Computed values

Br3I [P-1] by HSE06+D3 => cell volume V (8 atoms) 308.5 Å³